Computed values

Calculations on Ta4TiC5 [R-3m] with MVS yield a mean density of states in a window of roughly ±0.4 eV centred on E_F of 0.286 states/eV per atom. Calculations on Bi₃Sb₂Te₂ [#12] with r²SCAN+rVV10 yield a formation energy from the elements of 0.0 eV per atom. With DFT (r2SCAN), we obtain for ScNbPt6 [P4/mmm] a shear elastic modulus of 114 GPa, an E-modulus of 295 GPa, a negative ratio of transverse to axial strain of 0.30, a volumetric mass density of 17.3 g/cc, a bulk modulus B of 243 GPa and an elastic anisotropy (universal index) of 0.23. Calculations on Pb₂MgWO₆ [#225] with DFT (r2SCAN) yield a shortest W–O bond length of 1.92 Å, a shortest Mg–O bond length of 2.07 Å and a shortest Pb–O bond length of 2.82 Å.